Calculated properties

Within r2SCAN+rVV10, CsMnP2S7 (C2) is found to have a magnetic moment per atom of 0.36 Bohr magnetons per atom.
LaCo6Sn6 (P6/mmm) was studied in r2SCAN, where its magnetic moment per atom equals 0.00 Bohr magnetons per atom.